First-principles data

At the PBE level, Mg3In3SiGe [P1] (superlattice with a 2 + 2 repeat) shows a mean distance from Ge to its 9 nearest neighbours of 2.958 Å.